Simulation summary

compound, space group, system, functional, result
La2ThO4Te, P4/mmm, -, DD-RSH-CAM with spin-orbit coupling, computed band gap 2.96 eV
orthorhombic Y2Ru, Pnma, -, r²SCAN, volume 24.1 Å³ per atom
(H3O)PbI3, Ama2, -, r²SCAN, density 4.46 g/cm³; cohesive energy 2.75 eV/atom
tetragonal TiSi2C3, I-4m2, -, GGA-PBEsol, bulk modulus 200 GPa
orthorhombic Fe2PtPd3Ni6, Pmm2, -, MACE-MPA-0 (machine-learned potential), lowest optical phonon at the zone centre (negative if imaginary) 78.00 cm⁻¹
orthorhombic KLuCdPo3, Cmcm, -, r2SCAN+rVV10, formation energy -0.96 eV per atom
rhombohedral NaMgAs, R-3m, -, rev-vdW-DF2, density 2.89 g/cm³; energy above competing phases 17 meV/atom
tetragonal SrCaW2O8, I-4, at 15 GPa, GGA-PBEsol, computed smallest direct gap 4.026 eV